- monoclinic GeNiPtSi in #11: r²SCAN unit cell volume 113.7 Å³, number of atoms in the cell 8, volume per atom 14.21 Å³
- LiAgIn2Te4 in I-4: r²SCAN+D3(BJ) unit cell volume (Z = 2) 527.6 Å³